Computed values

- Ni2PtMn [#12]: LAK cell volume V (Z = 2) 108.0 Å³
- Al5P4Bi [#82]: TPSS cell volume V (20 atoms) 450.6 Å³, volume per atom 22.53 Å³
- MoNb2TiN4 [#25]: HSE06 cell volume V (Z = 1) 79.75 Å³
- CaPt2ZnGe [P4/nmm]: AM05 cell volume V (10 atoms) 181.1 Å³
- TiZr2O6 [#164]: PBE cell volume V (9 atoms) 95.46 Å³
- EuCuSH [P4/nmm]: SevenNet-l3i5 (machine-learned potential) cell volume V (Z = 2) 128.0 Å³
- Al5In2P3As4 [#160]: GFN1-xTB (tight binding) cell volume V (hexagonal axes, 42 atoms) 959.3 Å³
- LiPt [P-6m2]: PBEsol cell volume V (2 atoms) 26.92 Å³